Simulation summary

According to PBE+U, Mn₇NaO₁₂ in Im-3 has a unit cell volume of 410.8 Å³ and a number of atoms in the cell of 40.

According to r2SCAN+D4, α-gallium germanium telluride has a volume of the unit cell (hexagonal axes) of 501.1 Å³ and a number of atoms in the cell of 18.

According to PBE, Al₄As₅Ga in R3m has a unit cell volume (hexagonal axes) of 710.3 Å³ and a number of formula units Z of 3.

At the PBEsol level, C40 vanadium disilicide shows a unit cell volume of 112.0 Å³, a number of formula units Z of 3 and a volume per atom of 12.44 Å³.

At the SevenNet-0 (machine-learned potential) level, Sr₂CrReO₆ (strontium chromium rhenium oxide) in Fm-3m shows a cell volume V (Z = 4) of 499.0 Å³ and a volume per atom of 12.47 Å³.

According to r²SCAN, Ba₂ClInO₃ in P4/nmm has a unit-cell volume (Z = 2) of 270.6 Å³.

At the PET-OMAD-S (machine-learned potential) level, CsH₂Si in C2 shows a volume of the unit cell (16 atoms) of 416.3 Å³.

According to PET-MAD-S 1.6+D3(BJ) (machine-learned potential), ZrCl₄ (zirconium(IV) chloride) in P2/c has a unit-cell volume of 273.8 Å³ and a number of atoms in the cell of 10.

At the r²SCAN level, CaNiSi₂Zn in I-4m2 shows a unit cell volume of 161.3 Å³ and a number of atoms in the cell of 10.

According to r²SCAN, EuClF (europium fluorochloride) in P4/nmm has a volume of the conventional unit cell of 116.5 Å³ and a number of atoms in the cell of 6.

According to HSEsol, pyrochlore lanthanum stannate has a unit cell volume of 1199 Å³ and a number of formula units Z of 8.

At the PBEsol level, ordered In₁.₅Al₀.₅NAs in R3m shows a unit-cell volume (hexagonal axes) of 480.6 Å³ and a number of atoms in the cell of 24.